Within DFT-PBEsol, orthorhombic NbCo2NiSi2 (space group Pmn2_1) is found to have a unit cell volume of 144.4 Å³ and a number of formula units Z of 2. Within r²SCAN+U, monoclinic Ni2Fe3RhO8 (space group C2/m) is found to have a unit cell volume of 294.0 Å³ and a number of formula units Z of 2. Within DFT-r2SCAN, trigonal Au4In2AlSn3 (space group P3m1) is found to have a unit cell volume of 228.2 Å³ and a number of atoms in the cell of 10. Within DFT-r2SCAN, tetragonal Ti2C (space group I4_1/amd) is found to have a unit cell volume of 160.2 Å³ and a number of atoms in the cell of 12. WZ AlAs was studied in revPBE+D3, where its unit cell volume (4 atoms) equals 92.57 Å³. Within HSE06+D3, tetragonal Sm2Ti2O5S2 (space group I4/mmm) is found to have a unit cell volume of 324.5 Å³ and a number of formula units Z of 2. Within EAM (force field), orthorhombic Co3PdNi (space group Cmcm) is found to have a unit cell volume (Z = 4) of 239.7 Å³ and a volume per atom of 11.99 Å³. cubic ScIn4N5 (space group F-43m) was studied in DFT-r2SCAN, where its unit cell volume equals 800.8 Å³ and its number of atoms in the cell equals 40. tetragonal MnRh3Pt12 (space group P4/mmm) was studied in DFT-r2SCAN, where its unit cell volume (Z = 1) equals 239.2 Å³. Within HSE06+D3, monoclinic ZnWO4 is found to have a unit cell volume of 129.5 Å³, a number of atoms in the cell of 12 and a volume per atom of 10.79 Å³. Within r²SCAN-L, cubic Sr3ZnO (space group Pm-3m) is found to have a unit cell volume of 136.9 Å³, a number of atoms in the cell of 5 and a volume per atom of 27.39 Å³. Within optB88-vdW, trigonal AgInBr2 (space group P-3m1) is found to have a unit cell volume (Z = 1) of 116.8 Å³. Within revTPSS, monoclinic Bi2Mo2O9 (space group P2_1/c) is found to have a unit cell volume of 1549 Å³, a number of formula units Z of 8 and a volume per atom of 14.89 Å³. Within DFT-PBEsol, triclinic ZnCdSn2As3Sb (space group P1) is found to have a unit cell volume of 223.7 Å³ and a number of atoms in the cell of 8. Li3Nb6O11 (space group P-3m1) was studied in DFT-r2SCAN, where its unit cell volume equals 232.8 Å³, its number of atoms in the cell equals 20 and its volume per atom equals 11.64 Å³. Within r²SCAN+rVV10, MoRe2As7 (space group Cmce) is found to have a unit cell volume (Z = 8) of 1350 Å³. Within SevenNet-l3i5 (machine-learned potential), tetragonal BaPbO3 (space group I4/mcm) is found to have a unit cell volume (Z = 4) of 329.8 Å³. FeCoPt2 (space group P4/mmm) was studied in DFT-HSE06, where its unit cell volume (Z = 1) equals 56.02 Å³ and its volume per atom equals 14.00 Å³. Within DFT-PBEsol, cubic K4I3Br (space group Pm-3m) is found to have a unit cell volume (8 atoms) of 331.2 Å³ and a volume per atom of 41.40 Å³. AgCdAlTe3 (space group Cm) was studied in DFT-HSE06, where its unit cell volume (Z = 2) equals 388.3 Å³. cubic TlF (space group Fm-3m) was studied in rVV10, where its unit cell volume (Z = 4) equals 175.1 Å³. Within DFT-PBEsol, CsAlS2 (space group C2/c) is found to have a unit cell volume of 480.8 Å³ and a number of formula units Z of 4. Within DFT (LDA), rhombohedral PbSiCSn (space group R3m) is found to have a unit cell volume (hexagonal axes, 24 atoms) of 479.9 Å³. Within DFT-r2SCAN, rhombohedral Ti3Nb2Mn5 (space group R-3m) is found to have a unit cell volume (hexagonal axes) of 897.6 Å³ and a number of formula units Z of 6. Within DFT-r2SCAN, Be3Zn3S5Se (space group P3m1) is found to have a unit cell volume of 209.7 Å³ and a number of atoms in the cell of 12. Cd3Hg3Se2Te4 (space group Cm) was studied in Stillinger-Weber (force field), where its unit cell volume (Z = 2) equals 760.8 Å³ and its volume per atom equals 31.70 Å³. Within DFT-PBEsol, Al5P4Sb (space group Imm2) is found to have a unit cell volume (20 atoms) of 439.4 Å³ and a volume per atom of 21.97 Å³. LaCuS2 (space group Pmma) was studied in DFT-HSE06, where its unit cell volume (Z = 2) equals 198.6 Å³ and its volume per atom equals 24.83 Å³. orthorhombic Mo3Al (space group Immm) was studied in EAM (force field), where its unit cell volume equals 129.0 Å³, its number of atoms in the cell equals 8 and its volume per atom equals 16.12 Å³. Within MS2, NaGeP (space group R3m) is found to have a unit cell volume (hexagonal axes, 9 atoms) of 194.0 Å³. tetragonal Fe4NiPt5Cu2 (space group I4/mmm) was studied in DFT-PBEsol, where its unit cell volume (Z = 2) equals 311.1 Å³. monoclinic Na4AuI2Cl (space group P2/m) was studied in DFT-PBEsol, where its unit cell volume equals 227.1 Å³ and its number of formula units Z equals 1.